Within HISS, Ga₂S₂Te₂Zn [C2, No. 5] is found to have a conventional cell volume of 359.7 Å³ and a number of atoms in the cell of 14.
Within r2SCAN meta-GGA, Cd4SeSTe2 [I-4] is found to have a volume of the conventional unit cell (16 atoms) of 496.1 Å³.
Within r2SCAN meta-GGA, AlCuNd [P-62m, No. 189] is found to have a cell volume V of 181.7 Å³, a number of formula units Z of 3 and a volume per atom of 20.19 Å³.
F₄OTlV [C2, No. 5] was studied in r²SCAN+rVV10, where its cell volume V equals 208.5 Å³ and its number of atoms in the cell equals 14.